Computed values

(0 0 1) tetragonal palladium monoselenide surface in P4_2/m, 2 Se termination above 3 Pd and, on the other side, Pd termination above 2 Se | DFT (r2SCAN) | average surface energy: 0.94 J/m² | tensile surface stress averaged over both faces and all in-plane directions: 0.4 N/m
(1 0 0) tetragonal ordered CaIn4.5Ga0.5 surface in P4/mmm, 6 In termination above Ca2In3Ga and, on the other side, Ca2In3Ga termination above 6 In | DFT (r2SCAN) | average surface energy: 0.51 J/m² | tensile surface stress averaged over both faces and all in-plane directions: 0.8 N/m
(1 2 1) tetragonal lithium niobium oxide Li4NbO4 surface in I4/m, Li termination above 2 O and, on the other side, 2 O termination above Li2Nb | DFT (r2SCAN) | average surface energy: 0.91 J/m² | tensile surface stress averaged over both faces and all in-plane directions: 0.0 N/m
(0 0 1) tetragonal V-Zn compound VZn3 surface in P4/mmm, VZn termination above 2 Zn and, on the other side, 2 Zn termination above VZn | DFT (r2SCAN) | average surface energy: 1.57 J/m² | tensile surface stress averaged over both faces and all in-plane directions: 0.6 N/m
(11-20) hexagonal titanium bismuth arsenide Ti6Bi2As surface in P-62m, Ti termination above 2 Ti, Ti and Bi2As and, on the other side, 2 Ti termination above Bi2As | DFT (r2SCAN) | average surface energy: 1.34 J/m² | tensile surface stress averaged over both faces and all in-plane directions: 0.2 N/m
(1 0 0) monoclinic Y-Pd-Pt compound Y4PdPt3 surface in Pm, YPt termination above YPt, Y and Pt and, on the other side, Y termination above Pd | DFT (r2SCAN) | average surface energy: 1.29 J/m² | tensile surface stress averaged over both faces and all in-plane directions: 1.6 N/m
(1 0 3) tetragonal barium iron nickel arsenide BaFeNiAs2 surface in I-4m2, Fe termination above As and, on the other side, Ni termination above As | DFT (r2SCAN) | average surface energy: 0.69 J/m² | tensile surface stress averaged over both faces and all in-plane directions: 0.3 N/m
(0 0 1) orthorhombic titanium oxide Ti4O surface in Pmmm, Ti2O termination above 2 Ti and, on the other side, 2 Ti termination above 2 Ti and Ti2O2 | DFT (r2SCAN) | average surface energy: 2.57 J/m² | tensile surface stress averaged over both faces and all in-plane directions: 1.0 N/m
Na3SbO3 in I-43m, (110) surface, ending in Na over O and Sb and, on the other side, ending in 2 Na over 2 O | DFT (r2SCAN) | average surface energy: 0.48 J/m² | offset of occupied surface levels above the VB edge: 0.15 eV | onset of empty surface states below the bulk CB edge: 0.47 eV | tensile surface stress averaged over both faces and all in-plane directions: 0.0 N/m
La4Ge3 in I-43d, (100) surface, ending in Ge over 2 La and, on the other side, ending in 2 La over 2 Ge | DFT (r2SCAN) | average surface energy: 1.04 J/m² | tensile surface stress averaged over both faces and all in-plane directions: 0.6 N/m
(0001) hafnium indium carbide MAX phase surface, In termination above Hf and, on the other side, Hf termination above C | DFT (r2SCAN) | average surface energy: 1.85 J/m² | tensile surface stress averaged over both faces and all in-plane directions: 2.9 N/m
(1 0 0) cubic Cu-Sn compound Cu3Sn surface in Pm-3m, CuSn termination above 2 Cu and, on the other side, 2 Cu termination above CuSn | DFT (r2SCAN) | average surface energy: 1.16 J/m² | tensile surface stress averaged over both faces and all in-plane directions: 1.1 N/m
(10-11) rhombohedral magnesium nickel phosphide Mg2Ni3P surface in R-3m, Mg termination above Ni and, on the other side, Ni2P termination above Mg | DFT (r2SCAN) | average surface energy: 1.55 J/m² | tensile surface stress averaged over both faces and all in-plane directions: 1.7 N/m
(0 0 1) tetragonal niobium copper silicide Nb4CuSi surface in P4/mcc, 4 Nb termination above CuSi and, on the other side, CuSi termination above 4 Nb | DFT (r2SCAN) | average surface energy: 2.57 J/m² | tensile surface stress averaged over both faces and all in-plane directions: 2.5 N/m
Si7C in P-43m, (110) surface, ending in Si over 2 Si and, on the other side, ending in Si3C over Si | DFT (r2SCAN) | average surface energy: 1.46 J/m² | tensile surface stress averaged over both faces and all in-plane directions: 0.6 N/m
(0 1 1) orthorhombic Sr-Pt-Cd compound Sr2Pt2Cd surface in Immm, Cd termination above Pt and, on the other side, Pt termination above Sr | DFT (r2SCAN) | average surface energy: 0.79 J/m² | tensile surface stress averaged over both faces and all in-plane directions: 0.5 N/m